First-principles data

compound & symmetry & method & remark & net magnetic moment [μB per formula unit] \\
\hline
LiPd$_{2}$VO$_{4}$ & P4/nmm, tetragonal & PBE+U & another spin order may be lower & 2.0 \\
FeNi$_{5}$ & P4/mmm, tetragonal & LDA & another spin order may be lower & 5.57 \\
V2MoO5 & C2/c & r²SCAN+U & the magnetic order is undecided & 2.8 \\
LiMgAlMo3O12 & P-1 & HSE06 & - & 0.00 \\
CuMnO$_{2}$ & Cmcm, orthorhombic & r²SCAN+U & - & 0.00 \\
Li$_{2}$Ca$_{3}$Zn$_{2}$As$_{4}$ & P-3m1, trigonal & r²SCAN+rVV10 & - & 0.00 \\
Ni$_{2}$NbO$_{5}$ & P2, monoclinic & r²SCAN+U & the magnetic order is undecided & 0.00 \\
CaCoB$_{4}$ & Cmmm, orthorhombic & LDA & - & 0.00 \\
Sr$_{2}$Ni$_{7}$ & R-3m, rhombohedral & r2SCAN & - & 2.90 \\
MgAl$_{2}$Se$_{4}$ & I-4, tetragonal & r²SCAN+rVV10 & - & 0.00 \\
NaSrAg4 & F-43m & r2SCAN & - & 0.00 \\
AgAl$_{5}$Se$_{8}$ & P-42m, tetragonal & r2SCAN & - & 0.00 \\